Calculations on KLaO2 (0001) contacted by Sb2Te (0001) with r2SCAN+rVV10 with HSE06 band edges (remark: this method failed a lab check: a barrier's change between two metals on one substrate) yield a Schottky barrier Φn of 4.42 eV and a Schottky barrier Φp of 0.711 eV.
With r2SCAN+rVV10 with HSE06 band edges, we obtain for 1L antimonene/RuO2 (110) (remark: the sheet didn't stay whole; this method failed a lab check: a barrier's change between two contacts, against spectra) a Schottky barrier Φn of 1.07 eV and a Schottky barrier Φp of 0.404 eV.
With r2SCAN+rVV10 with HSE06 band edges, we obtain for monolayer MoS2 on CoSi2(110) (remark: this method failed a lab check: a barrier's change between two contacts, against spectra) a Schottky barrier Φn of 0.553 eV and a Schottky barrier Φp of 1.525 eV.
With r2SCAN with HSE06 band edges, we obtain for K on InAlAs2(001) (remark: this method failed a lab check: a barrier's change between two contacts on one III–V crystal; this method failed a lab check: a barrier's change between two nitrides or other such compounds on Si or Ge) a Schottky barrier Φn of 0.755 eV and a Schottky barrier Φp of 0.605 eV.
With r2SCAN+rVV10 with HSE06 band edges, we obtain for La2Hf2O7 (110) contacted by TiW (110) [bcc (110)] (remark: this method failed a lab check: a barrier's change between two metals on one substrate) a Schottky barrier Φn of 2.09 eV and a Schottky barrier Φp of 3.81 eV.
Calculations on BaMg2Sb2 (0001) contacted by β-W (111) with r2SCAN+rVV10 with HSE06 band edges (remark: this method failed a lab check: a barrier's change between two metals on one substrate) yield a Schottky barrier Φn of 0.06 eV and a Schottky barrier Φp of 1.11 eV.
Calculations on Si (111) contacted by YSi with r2SCAN with HSE06 band edges yield a Schottky barrier Φn of 0.441 eV and a Schottky barrier Φp of 0.678 eV.
Calculations on BP (111)B contacted by Pr (0001) with r2SCAN+rVV10 with HSE06 band edges (remark: this method failed a lab check: a barrier's change between two metals on one substrate; 4f levels left out) yield a Schottky barrier Φn of 0.46 eV and a Schottky barrier Φp of 1.49 eV.
Calculations on CdTe (001) contacted by Tl with r2SCAN with HSE06 band edges (remark: this method failed a lab check: a barrier's change between two contacts on one III–V crystal; this method failed a lab check: a barrier's change between two nitrides or other such compounds on Si or Ge) yield a Schottky barrier Φn of 0.156 eV and a Schottky barrier Φp of 1.09 eV.
Calculations on Er3Si5 on GaAs(001) with r2SCAN with HSE06 band edges (remark: this method failed a lab check: a barrier's change between two contacts on one III–V crystal; this method failed a lab check: a barrier's change between two nitrides or other such compounds on Si or Ge; 4f levels left out) yield a Schottky barrier Φn of 0.29 eV and a Schottky barrier Φp of 0.94 eV.
With r2SCAN+rVV10 with HSE06 band edges, we obtain for RuAl2 (111) contacted by Nd (0001) (remark: this method failed a lab check: a barrier's change between two metals on one substrate; 4f levels left out) a Schottky barrier Φn of 0.846 eV and a Schottky barrier Φp of -0.252 eV.
With r2SCAN with HSE06 band edges, we obtain for AlGaAs2 (110) contacted by RuB2 (remark: this method failed its lab check) a Schottky barrier Φn of 0.84 eV and a Schottky barrier Φp of 0.90 eV.